{"compound": "diamond-cubic Ge", "space_group": "Fd-3m", "method": "AFQMC on cohesion (with the RPA's size correction)", "AFQMC cohesive energy [eV/atom]": 4.023, "correlation fraction of the cohesive energy (E_coh^corr/E_coh) [%]": 46, "observed": "cohesive energy = 3.87 eV per atom (bulk 3D crystal)"}